Q: What does r2SCAN meta-GGA give for MoNb2Ta2Ti4 [P-1]?
A: The interband imaginary permittivity ε″ at 0.5 eV is 124, the interband imaginary permittivity ε″ at 0.75 eV is 75, the interband imaginary permittivity ε″ at 1 eV is 53, the interband imaginary permittivity ε″ at 1.25 eV is 35, the interband imaginary permittivity ε″ at 1.5 eV is 25 and the interband imaginary permittivity ε″ at 2 eV is 16.

Q: What does r2SCAN meta-GGA give for Ca2CuIO2 [R-3m]?
A: The E_f is -2.2 eV atom⁻¹.

Task: estimate the r2SCAN meta-GGA result for CaCo6Ga12 [R-3m].
Answer: E_f -0.1 eV atom⁻¹

Q: What does r2SCAN+rVV10 give for C14H12N2O3 [Cc]?
A: The energy separation ΔE to the next valence band is 0.00 eV.

Task: estimate the r2SCAN meta-GGA result for AuBi3O6 [P2/m].
Answer: Au–O nearest-neighbor distance 2.00 Å and Bi–O nearest-neighbor distance 2.23 Å

Task: estimate the r2SCAN with HSE06 band edges result for Ta on Zn's site in zinc-blende ZnSe [F-43m] (remark: further charges may be stable).
Answer: (+3/+2) CTL above the VBM 0.47 eV, (+3/+2) CTL below the CBM 1.94 eV, (+2/+1) CTL above the VBM 0.86 eV and (+2/+1) CTL below the CBM 1.56 eV

Q: What does r2SCAN+U give for Li7Mn5O12 [P-1]?
A: The energy above hull (E_hull) is 23 meV atom⁻¹ and the calculated density is 4.10 g cm⁻³.

Q: What does r2SCAN+rVV10 give for amorphous La–Al–O–N (21.9 at.% La, 20.2 at.% Al, 47.5 at.% O and 10.4 at.% N) (remark: a learned potential made the glass)?
A: The Born effective charge averaged over Al atoms is 2.54 e, the Born effective charge averaged over La atoms is 3.99 e, the Born effective charge averaged over N atoms is -2.70 e and the Born effective charge averaged over O atoms is -2.32 e.

Task: estimate the AFQMC result for ordered Cs0.5K0.5Br [Fm-3m].
Answer: E_coh per atom 3.084 eV atom⁻¹

Task: estimate the r2SCAN with HSE06 band edges result for a La-on-Al antisite defect in Al2La4O9 [P21/c] (site 4e at 0.15 0.19 0.62).
Answer: unpaired electron count at charge +2 0.00, unpaired electron count at charge +1 1, unpaired electron count at charge 0 0.00, unpaired electron count at charge -1 1 and unpaired electron count at charge -2 2

Task: estimate the r2SCAN meta-GGA result for Ni3Pt2Al4 [C2/m].
Answer: modulus of elasticity in shear 66.6 GPa, elastic modulus (E) 179 GPa, Poisson coefficient 0.34, calculated density 9.68 g cm⁻³, hydrostatic bulk modulus 188 GPa and AU 1.9

Q: What does r2SCAN meta-GGA give for Ba2BiGe3Pt4 [P-4m2]?
A: The unscreened intraband plasma energy is 3.97 eV, the smallest principal value of unscreened ħω_p is 2.57 eV, the first (lowest) plasmon energy is 12.39 eV, the plasmonic quality factor −ε1/ε2 at 633 nm is 0.15, the solar-weighted absorptance of an optically thick sample is 41 % and the T_vis of a 10 nm film is 28 %.

Task: estimate the r2SCAN meta-GGA result for IrGeAs [P21/c].
Answer: absolute value of the nuclear quadrupole coupling constant of arsenic 126 MHz and highest nuclear quadrupole resonance frequency of arsenic 65.0 MHz

Q: What does HSE06+SOC give for BiInS3 [P21/m]?
A: The intrinsic Seebeck coefficient at 900 K is -214 μV/K.

Task: estimate the r2SCAN meta-GGA result for Ta8Al [I4/mmm].
Answer: DOS at EF with SOC 1.03 per eV per atom and spin-orbit-corrected cohesive energy E_coh 7.14 eV atom⁻¹

Q: What does DFT-LDA give for ordered Al0.25In0.75N [Pm-3m]?
A: The E_f is -0.2 eV atom⁻¹.